Task: estimate the PET-MAD-S 1.6 (machine-learned potential) result for Ti3C2Si (space group P63/mmc, #194).
Answer: unit cell volume (12 atoms) 145.0 Å³ and volume per atom 12.08 Å³

Q: What does AM05 give for BaHgS2 (space group Pmc21)?
A: The unit cell volume is 442.9 Å³ and the number of formula units Z is 4.

Task: estimate the PET-OMat-S (machine-learned potential) result for Rh3In2S2 shandite.
Answer: unit cell volume (hexagonal axes) 381.1 Å³ and number of atoms in the cell 21

Q: What does r2SCAN give for KRb3Li4Te4 (space group I4mm, #107)?
A: The unit cell volume is 768.3 Å³, the number of formula units Z is 2 and the volume per atom is 32.01 Å³.

Task: estimate the PBE result for Ni2Be2As (space group P-3m1, #164).
Answer: unit cell volume (Z = 1) 56.95 Å³

Task: estimate the r2SCAN+rVV10 result for MoAs2 (space group I4/mmm).
Answer: unit cell volume 95.87 Å³, number of formula units Z 2 and volume per atom 15.98 Å³

Q: What does r2SCAN+rVV10 give for MgCdP4 (space group F222, #22)?
A: The unit cell volume is 520.6 Å³, the number of formula units Z is 4 and the volume per atom is 21.69 Å³.

Q: What does r2SCAN give for LiAlB2 (space group R-3m, #166)?
A: The unit cell volume (hexagonal axes) is 262.6 Å³ and the number of atoms in the cell is 24.

Task: estimate the r2SCAN+D3(BJ)-ATM result for Ba2BiTaO6 (space group R-3, #148).
Answer: unit cell volume (hexagonal axes) 470.1 Å³, number of formula units Z 3 and volume per atom 15.67 Å³

Q: What does optPBE-vdW give for HgB2C8N8 (space group P-3m1, #164)?
A: The unit cell volume (19 atoms) is 320.6 Å³.

Task: estimate the r2SCAN result for CdZn2SSe2 (space group I-4m2, #119).
Answer: unit cell volume (12 atoms) 281.8 Å³

Q: What does r2SCAN give for Zr10In3Sb3 (space group P-62m, #189)?
A: The unit cell volume (Z = 1) is 362.9 Å³ and the volume per atom is 22.68 Å³.

Task: estimate the PBE+D3(BJ) result for BiTeCl (space group P63mc, #186).
Answer: unit cell volume 194.3 Å³ and number of formula units Z 2

Task: estimate the MACE-MPA-0 (machine-learned potential) result for MgZnAl4Te8 (space group F-43m, #216).
Answer: unit cell volume 1610 Å³ and number of formula units Z 4

Task: estimate the PBEsol result for Si5C (space group P3m1, #156).
Answer: unit cell volume (Z = 1) 99.44 Å³

Q: What does PBEsol give for CoInAl4 (space group Pm, #6)?
A: The unit cell volume (Z = 1) is 101.4 Å³ and the volume per atom is 16.89 Å³.

Q: What does r2SCAN+U give for trirutile NiTa2O6?
A: The unit cell volume is 203.9 Å³ and the number of formula units Z is 2.

Q: What does PBE give for B2 YMg (space group Pm-3m, #221)?
A: The unit cell volume is 54.92 Å³, the number of formula units Z is 1 and the volume per atom is 27.46 Å³.

Task: estimate the SevenNet-l3i5+D3(BJ) (machine-learned potential) result for YScInN3 (space group Imm2, #44).
Answer: unit cell volume (Z = 2) 154.4 Å³ and volume per atom 12.86 Å³

Q: What does r2SCAN give for MnIrBr6 (space group R-3, #148)?
A: The unit cell volume (hexagonal axes) is 616.6 Å³ and the number of formula units Z is 3.

Task: estimate the PBEsol result for Ti2Ag5 (space group R-3m, #166).
Answer: unit cell volume (hexagonal axes, 21 atoms) 349.7 Å³

Task: estimate the PBEsol result for Ni12ZnGe3 (space group Im-3m).
Answer: unit cell volume (Z = 2) 350.4 Å³

Task: estimate the PET-OMat-S (machine-learned potential) result for Hf2SeS (space group Imma, #74).
Answer: unit cell volume 304.8 Å³, number of formula units Z 4 and volume per atom 19.05 Å³

Task: estimate the PBEsol result for Ag2TiS3 (space group Cc, #9).
Answer: unit cell volume (Z = 4) 519.7 Å³